Computed values

r²SCAN+rVV10 run on wurtzite aluminium antimonide, temperature: 300 finished: largest principal value of the r2SCAN BTE lattice thermal conductivity tensor at 300 K = 46.32 W m-1 K-1, r2SCAN-BTE orientationally averaged lattice thermal conductivity at 300 K in the isotopically pure limit = 47.24 W m-1 K-1, r2SCAN+rVV10 four-phonon scattering fraction for heat-carrying modes at 300 K = 22 %, phonon mean free path at which the normalized cumulative κL reaches 0.5 (BTE with r2SCAN, T = 300 K) = 270.1 nm, aa component of the lattice thermal conductivity tensor at 300 K (BTE with r2SCAN force constants) = 46.32 W m-1 K-1, r2SCAN lattice thermal conductivity κL in the b direction at 300 K from the phonon Boltzmann equation = 46.32 W m-1 K-1; vs observed: AlSb (zincblende, F-43m): thermal conductivity 57 W/(m K) (298 K)
r2SCAN run on wurtzite-stannite copper cadmium germanium sulfide finished: elastic constant C11 = 120 GPa, elastic constant C12 = 59.6 GPa, elastic constant C13 = 49.4 GPa, elastic constant C22 = 112 GPa, elastic constant C23 = 46.5 GPa, elastic constant C33 = 144 GPa
r²SCAN+U run on MgMn2WO6 in P21/c finished: one-dimensional rms displacement of Mg atoms at 298 K = 0.073 angstrom, one-dimensional rms displacement of Mn atoms at 298 K = 0.095 angstrom, one-dimensional rms displacement of W atoms at 298 K = 0.061 angstrom, one-dimensional rms displacement of O atoms at 298 K = 0.087 angstrom
HSE06 + spin-orbit coupling run on BaSr2O3 in Immm, conduction electrons finished: S (900 K, doping 1e+18 cm⁻³) = -654 μV K⁻¹, S (900 K, doping 1e+19 cm⁻³) = -456 μV K⁻¹, S (900 K, doping 1e+20 cm⁻³) = -263 μV K⁻¹, S (900 K, doping 1e+21 cm⁻³) = -97 μV K⁻¹
r2SCAN run on Cu3GeSe2S2 in Fmm2 finished: principal EFG component Vzz at the Ge site = 0.25 ×10²¹ V/m², asymmetry parameter η of the Ge EFG tensor = 0.38, Ge NQCC (absolute value) = 1.18 MHz, highest Ge NQR frequency = 0.194 MHz, principal EFG component Vzz at the Se site = 27.5 ×10²¹ V/m², asymmetry parameter η of the Se EFG tensor = 0.09
r2SCAN run on La2Ru3IrGe4 in P-4m2 finished: elastic constant C11 = 238 GPa, elastic constant C12 = 103 GPa, elastic constant C13 = 78.2 GPa, elastic constant C33 = 177 GPa, elastic constant C44 = 70.3 GPa, elastic constant C66 = 96.8 GPa
HSE06 run on A-type promethia finished: electronic part of the relative permittivity (εel) = 4.11, refraction index = 2.03, double refraction = 0.038, optical reflectivity at photon energies below Eg = 0.115, electronic polarizability αe = 9.15 Å³ per formula unit
HSE06 + spin-orbit coupling run on Sr2ZnSbP in Cmc21 finished: Seebeck coefficient Sc of the undoped material at 300 K = -315 μV K⁻¹, Seebeck coefficient Sc of the undoped material at 600 K = -246 μV K⁻¹, Seebeck coefficient Sc of the undoped material at 900 K = -213 μV K⁻¹
r2SCAN run on cobalt diphosphide in P21/c, temperature: 600 K finished: phonon thermal conductivity = 25 W m-1 K-1, phonon thermal conductivity of the isotopically pure crystal = 25 W m-1 K-1, phonon thermal conductivity for a grain size of 100 nm = 17 W m-1 K-1, lattice thermal diffusivity αL = 8.4 mm²/s, volumetric heat capacity at constant volume = 3.03 MJ/(m³ K), specific-heat-weighted anharmonic phonon linewidth in percent of frequency = 0.42
r²SCAN+D4 run on MoSeS in Pnma finished: mass density = 5.84 g/cm^3, energy above the convex hull of competing phases = 1 meV/atom
PBEsol run on YIrRh2C in P4/mmm finished: E_form = -0.45 eV per atom
SCAN+rVV10 run on CsRb2InBr4 in P2/m finished: calculated energy gap = 3.52 eV
r2SCAN run on ScTi2Pd9 in P4/mmm finished: orbital-resolved DOS at EF for Sc 3d (eV⁻¹ per Sc atom) = 0.13, orbital-resolved DOS at EF for Ti 3d (eV⁻¹ per Ti atom) = 0.30, orbital-resolved DOS at EF for Pd 4d (eV⁻¹ per Pd atom) = 0.057
LDA (VWN) run on Ag2AlGaO4 in P2/m finished: calculated energy gap = 1.07 eV
MACE-MPA-0 (machine-learned potential) run on Y2PdGa in P4/mmm finished: VRH shear modulus G = 36.21 GPa, polycrystalline Young's modulus (Hill) = 94.04 GPa, elastic constant C11 = 118.6 GPa, elastic constant C12 = 53.18 GPa, elastic constant C13 = 60.07 GPa, elastic constant C33 = 116.2 GPa
r2SCAN run on La2IrPd3Ge4 in P-4m2 finished: bulk elastic modulus = 124 GPa